Calculated properties

With r2SCAN shifted to the HSE06 gap, we obtain for A-site-ordered perovskite SrCu3Ti4O12 an E_onset (direct absorption, α = 10/μm) of 3.62 eV, a direct absorption coefficient at 589 nm of 0.00 per μm and a maximum theoretical PV efficiency for a 0.5-micrometer-thick absorber (direct absorption only) of 1.2 %.
Calculations on ZnZrF6 (Fm-3m) with r2SCAN shifted to the HSE06 gap yield an E_onset (direct absorption, α = 10/μm) of 9.73 eV, a direct absorption coefficient at 589 nm of 0.00 per μm and a maximum theoretical PV efficiency for a 0.5-micrometer-thick absorber (direct absorption only) of 0.0 %.
With r2SCAN shifted to the HSE06 gap, we obtain for CsAg2HfF8 (No. 12) an E_onset (direct absorption, α = 10/μm) of 1.12 eV and a direct absorption coefficient at 589 nm of 2.1 per μm.
Calculations on Li3AlN2 (Ia-3) with r2SCAN shifted to the HSE06 gap yield an E_onset (direct absorption, α = 10/μm) of 5.14 eV, a direct absorption coefficient at 589 nm of 0.00 per μm and a maximum theoretical PV efficiency for a 0.5-micrometer-thick absorber (direct absorption only) of 0.0 %.